At the r2SCAN+rVV10 level, a-B19Si17.5O63.5 (remark: a learned potential made the glass) shows a phonon entropy at room temperature of 1.65 k_B per atom and a ZPE of 117 meV/atom.
According to r2SCAN+rVV10, a-Si:H (5 at.% H, 2.404 g/cc) (remark: a learned potential made the glass) has a phonon entropy at room temperature of 2.41 k_B per atom and a ZPE of 66.7 meV/atom.
According to r2SCAN+rVV10, amorphous gallium-silicon-antimony-tellurium (27 at.% Ga, 19 at.% Si, 8 at.% Sb and 46 at.% Te) (remark: a learned potential made the glass) has a phonon entropy at room temperature of 4.82 k_B per atom and a ZPE of 28.4 meV/atom.
According to r2SCAN+rVV10, a-Al14.8Ta13.1Hf5.7O66.4 (remark: a learned potential made the glass) has a phonon entropy at room temperature of 2.10 k_B per atom and a ZPE of 78.8 meV/atom.
According to r2SCAN+rVV10, amorphous Ge39Sb12Se27S22 (remark: a learned potential made the glass) has a phonon entropy at room temperature of 4.56 k_B per atom and a ZPE of 29.8 meV/atom.
According to r2SCAN, amorphous iron-cobalt-boron alloy (79 at.% Fe, 7 at.% Co and 14 at.% B) (remark: a learned potential made the glass; some cells are partly ordered) has a phonon entropy at room temperature of 3.19 k_B per atom and a ZPE of 45.0 meV/atom.
According to r2SCAN, amorphous W7Al3 alloy (remark: a learned potential made the glass; some cells are partly ordered) has a phonon entropy at room temperature of 3.98 k_B per atom and a ZPE of 34.3 meV/atom.
According to r2SCAN+rVV10, a-La14Ta12.3Al8.8O64.9 (remark: a learned potential made the glass) has a phonon entropy at room temperature of 2.49 k_B per atom and a ZPE of 68.6 meV/atom.
At the r2SCAN+rVV10 level, amorphous germanium-arsenic-antimony-tellurium (24 at.% Ge, 10 at.% As, 8 at.% Sb and 58 at.% Te) (remark: a learned potential made the glass) shows a phonon entropy at room temperature of 5.63 k_B per atom and a ZPE of 20.5 meV/atom.
According to r2SCAN+rVV10, a-Hf10.7Zr10La7.3Ti6.6O65.5 (remark: a learned potential made the glass) has a phonon entropy at room temperature of 2.45 k_B per atom and a ZPE of 65.9 meV/atom.
According to r2SCAN+rVV10, a-Si27.8Sr8.3O63.9 (remark: a learned potential made the glass; the cells have voids) has a phonon entropy at room temperature of 2.00 k_B per atom and a ZPE of 94.7 meV/atom.
According to r2SCAN+rVV10, a-Hf31.7Si1.7O66.7 (remark: a learned potential made the glass) has a phonon entropy at room temperature of 2.43 k_B per atom and a ZPE of 69.2 meV/atom.
According to r2SCAN+rVV10, a-Si34.1La4.2B3.8O13.3N44.6 (remark: a learned potential made the glass) has a phonon entropy at room temperature of 1.46 k_B per atom and a ZPE of 107 meV/atom.
At the r2SCAN+rVV10 level, amorphous Ti78Zr22 oxide (remark: a learned potential made the glass) shows a phonon entropy at room temperature of 2.08 k_B per atom and a ZPE of 73.4 meV/atom.
According to r2SCAN+rVV10, a-Si33.5Mg3.7O47.1N15.7 (remark: a learned potential made the glass) has a phonon entropy at room temperature of 1.56 k_B per atom and a ZPE of 104 meV/atom.
At the r2SCAN+rVV10 level, a-Si28.7B4.4Al3.7O50.6N12.6 (remark: a learned potential made the glass) shows a phonon entropy at room temperature of 1.55 k_B per atom and a ZPE of 108 meV/atom.